At the r2SCAN, with faces that a learned potential relaxed and DFT didn't level, Ti5Co2Zn4 (I4/mmm) shows a formation energy of a 5 nm particle, from slabs that a learned potential relaxed and DFT didn't of -0.062 eV per atom.